Computed values

orthorhombic Li2Na2KRb3Te4 (Fmm2) / PET-OMat-S (machine-learned potential) / cell volume: 1695 Å³ / number of formula units Z: 4
orthorhombic In3B2P3As2 (Imm2) / BEEF-vdW / cell volume (Z = 2): 421.0 Å³ / volume per atom: 21.05 Å³
Cr3Si-type Mo3Si / PET-OMAD-S (machine-learned potential) / cell volume (8 atoms): 114.8 Å³
orthorhombic NiZn2O4 (Cmmm) / DFT-r2SCAN / cell volume (Z = 2): 145.7 Å³
orthorhombic ordered MoS0.5Te1.5 (Imm2) / rev-vdW-DF2 / cell volume: 569.4 Å³ / number of atoms in the cell: 24
rhombohedral Pb4LiCs3 (R3m) / DFT-r2SCAN / cell volume (hexagonal axes): 1284 Å³ / number of formula units Z: 3 / volume per atom: 53.48 Å³
tetragonal CuPtCo5 (I4mm) / DFT-PBEsol / cell volume (14 atoms): 158.7 Å³
RbIF (I4/mmm) / DFT-PBEsol / cell volume (Z = 4): 356.1 Å³
triclinic InAsSSe3 (P1) / DFT-HSE06 / cell volume (6 atoms): 178.3 Å³
rock-salt CaSe (Fm-3m) / DFT-r2SCAN / cell volume: 209.8 Å³ / number of formula units Z: 4
Nb2V2CN3 (Cmmm) / DFT-PBEsol / cell volume: 155.7 Å³ / number of formula units Z: 2
orthorhombic Al2In2P3As (Pmm2) / PET-MAD-S 1.6 (machine-learned potential) / cell volume: 188.6 Å³ / number of formula units Z: 1
CaSiS3 (Pm-3m) / WC / cell volume: 95.49 Å³ / number of atoms in the cell: 5
monoclinic Bi4SeTe5 (C2/m) / DFT-HSE06 / cell volume: 717.9 Å³ / number of formula units Z: 2
orthorhombic Tl3AsS4 (Pnma) / DFT-PBE / cell volume (Z = 4): 969.6 Å³ / volume per atom: 30.30 Å³
tetragonal Br (I4/mmm) / rVV10 / cell volume (2 atoms): 58.62 Å³ / volume per atom: 29.31 Å³
tetragonal Al7LaN8 (P4/mmm) / DFT-PBEsol / cell volume: 159.1 Å³ / number of atoms in the cell: 16 / volume per atom: 9.944 Å³
ReB2-type RuB2 (P63/mmc) / PET-MAD-S 1.6 (machine-learned potential) / cell volume (6 atoms): 53.42 Å³
ScGeTe4 (Cmc21) / r2SCAN+rVV10 / cell volume (Z = 4): 715.1 Å³
cubic RhAsSe (P213) / DFT-PBEsol / cell volume: 207.5 Å³ / number of formula units Z: 4
triclinic CuNiZrSc7Ge6 (P-1) / DFT-r2SCAN / cell volume: 599.4 Å³ / number of formula units Z: 2
rhombohedral HfMgSe3 (R-3) / DFT-PBEsol / cell volume (hexagonal axes, 30 atoms): 700.7 Å³
Cs2HgCl4 (Pnma) / SCAN / cell volume (28 atoms): 997.9 Å³ / volume per atom: 35.64 Å³
trigonal Y2NaPo3 (P-3m1) / r2SCAN+rVV10 / cell volume: 195.1 Å³ / number of atoms in the cell: 6
rhombohedral Fe5Nb2Zr (R3m) / DFT-r2SCAN / cell volume (hexagonal axes): 1043 Å³ / number of atoms in the cell: 72
cubic OsMoTa2 (Fm-3m) / DFT-PBE / cell volume (Z = 4): 262.5 Å³
monoclinic Ga3InTe2Se2 (Cm) / rev-vdW-DF2 / cell volume: 466.6 Å³ / number of formula units Z: 2
monoclinic Be2Li3I7 (C2/m) / r2SCAN+rVV10 / cell volume (Z = 4): 1481 Å³
trigonal Al3AgNi (P3m1) / EAM (force field) (remark: doubtful: it relaxed to a cell whose proportions differ from the given one's by over 8%) / cell volume (Z = 3): 260.8 Å³
MoSi2-type PdZr2 (I4/mmm) / DFT-PBEsol / cell volume: 116.4 Å³ / number of atoms in the cell: 6 / volume per atom: 19.41 Å³
NiCuAs (P4/nmm) / DFT-HSE06 / cell volume (Z = 2): 79.94 Å³ / volume per atom: 13.32 Å³
triclinic Cu4O4N (P-1) / r2SCAN+U+rVV10 / cell volume: 209.2 Å³ / number of atoms in the cell: 18